DFT results

Q: What does B3LYP give for alpha-NaSbS2?
A: The cell volume is 420.6 Å³ and the number of atoms in the cell is 16.

Task: estimate the HSE06 result for LuScGe2O7 [C2].
Answer: volume of the unit cell (Z = 2) 285.2 Å³

Q: What does PBE give for In8Sb5As3 [Pm]?
A: The volume of the unit cell is 540.7 Å³ and the number of formula units Z is 1.

Task: estimate the r2SCAN+U result for TmNiO3 [P21/c].
Answer: cell volume V 205.4 Å³ and number of formula units Z 4

Q: What does rev-vdW-DF2 give for GeC [Imm2]?
A: The unit cell volume (12 atoms) is 170.4 Å³.

Q: What does r2SCAN give for Sr2Ir4SnGe3 [P-4m2]?
A: The volume of the unit cell is 195.5 Å³, the number of formula units Z is 1 and the volume per atom is 19.55 Å³.

Q: What does PBEsol+U+D3(BJ)-ATM give for zinc blende ZnS [F-43m]?
A: The cell volume (Z = 4) is 152.1 Å³.

Q: What does WC give for NbGe3 [I4/mmm]?
A: The unit cell volume (8 atoms) is 135.3 Å³.

Q: What does r2SCAN give for Na2MgBr4 [Cmmm]?
A: The unit cell volume (Z = 2) is 400.1 Å³ and the volume per atom is 28.58 Å³.

Task: estimate the PBE+U result for Ba2VFeO5 [Cc].
Answer: conventional cell volume 545.4 Å³ and number of formula units Z 4

Q: What does r2SCAN give for K2Na2Zn3CdBi2Sb2 [Cm]?
A: The unit cell volume is 706.3 Å³ and the number of atoms in the cell is 24.

Q: What does r2SCAN+D3(BJ) give for InGaTe3 [P21/m]?
A: The volume of the unit cell is 342.2 Å³ and the number of atoms in the cell is 10.

Q: What does PBEsol give for Ga4Te2SeS [Cm]?
A: The volume of the unit cell is 382.5 Å³ and the number of formula units Z is 2.

Q: What does PET-OMAD-S (machine-learned potential) give for NaCl-type InTe?
A: The unit cell volume (Z = 4) is 232.3 Å³.

Q: What does r2SCAN+U give for LiV4O8 [P1]?
A: The unit cell volume is 122.7 Å³ and the number of formula units Z is 1.

Q: What does r2SCAN+U give for Ca2CrNbO6 [P21/c]?
A: The cell volume V (Z = 2) is 229.4 Å³ and the volume per atom is 11.47 Å³.

Q: What does r2SCAN give for V3Co3Ga2 [R3m]?
A: The unit cell volume (hexagonal axes, 24 atoms) is 294.5 Å³ and the volume per atom is 12.27 Å³.

Q: What does TM give for CaAuP [P63/mmc]?
A: The volume of the conventional unit cell (Z = 2) is 121.6 Å³.

Task: estimate the WC result for Si [Ia-3].
Answer: volume of the unit cell 289.1 Å³ and number of atoms in the cell 16

Task: estimate the r2SCAN result for Li2PbF6 [P321].
Answer: cell volume V 318.9 Å³ and number of formula units Z 3

Q: What does r2SCAN give for NaFeB2O6 [C2/c]?
A: The volume of the conventional unit cell is 331.6 Å³, the number of atoms in the cell is 40 and the volume per atom is 8.290 Å³.

Task: estimate the PBEsol result for SnAu2InBi [P3m1].
Answer: conventional cell volume 274.8 Å³ and number of atoms in the cell 10

Task: estimate the r2SCAN+rVV10 result for CsAl2Hf4N3 [P-3].
Answer: cell volume V (Z = 3) 724.5 Å³

Q: What does r2SCAN+D3(BJ) give for NbWMoSe6 [Cm]?
A: The unit cell volume is 374.9 Å³, the number of formula units Z is 2 and the volume per atom is 20.83 Å³.

Q: What does AM05 give for Na3WO3F3 [R3]?
A: The unit cell volume (hexagonal axes, Z = 3) is 415.5 Å³ and the volume per atom is 13.85 Å³.

Q: What does PBEsol give for La2Bi [I4/mmm]?
A: The unit cell volume (12 atoms) is 392.4 Å³ and the volume per atom is 32.70 Å³.

Task: estimate the PBEsol result for Mg3SSe2 [Immm].
Answer: unit cell volume (Z = 2) 231.0 Å³

Task: estimate the r2SCAN result for Sc6TeO12 [R-3].
Answer: cell volume V (hexagonal axes, Z = 3) 647.5 Å³

Q: What does PBEsol give for Hf2ZrNi [P4/mmm]?
A: The volume of the unit cell (Z = 1) is 73.97 Å³ and the volume per atom is 18.49 Å³.

Q: What does r2SCAN+rVV10 give for YBiO [P-1]?
A: The volume of the unit cell (72 atoms) is 1643 Å³.

Q: What does HSE06 give for Ca4Ir4Si3Ge [R3]?
A: The unit-cell volume (hexagonal axes) is 770.1 Å³, the number of formula units Z is 3 and the volume per atom is 21.39 Å³.

Q: What does SevenNet-0 (machine-learned potential) give for CrB-type CaSi?
A: The cell volume (8 atoms) is 189.7 Å³.